Simulation summary

Formula, Space group, Case, Functional, Calculated bandgap energy [eV]
TiTa3Si2, Fmm2, +0.5% biaxial strain in the (001) plane, HSEsol, 0.00